First-principles data

formula  symmetry  case  theory  Huang-Rhys factor of the defect  room-temperature linewidth of the acceptor emission band [eV]
Al7 N8 Y1  Cm  Be-on-Al substitution  the study of a defect (r2SCAN, along one configuration coordinate)  12.8  0.655